Computed values

- beta-ZrNBr, at 300 K: r2SCAN+rVV10 frequency below which phonons contribute 50% of κL 75 cm⁻¹, frequency below which phonons contribute 90% of κL 162 cm⁻¹
- monoclinic Na5PaS5 (C2/m), at 300 K: DFT (r2SCAN) κ_lat (a axis) 2.9 W/mK, lattice contribution to the b-axis thermal conductivity 4.5 W/mK, phonon thermal conductivity parallel to c 2.2 W/mK
- rhombohedral MgNiTi2O6 (R3), at 600 K: r2SCAN+U κ_lat (a axis) 5.3 W/mK, lattice contribution to the b-axis thermal conductivity 5.3 W/mK, phonon thermal conductivity parallel to c 5.1 W/mK
- orthorhombic Sc9Hf2Zr (Immm): DFT (r2SCAN) mass per unit volume 4.932 g/cm3, average nearest-neighbor distance ⟨dNN⟩ 3.217 Å, unit-cell parameter a 4.599 Å, b lattice parameter 9.040 Å, c-axis lattice parameter 13.81 Å, average distance from Zr to its 12 nearest neighbors 3.241 Å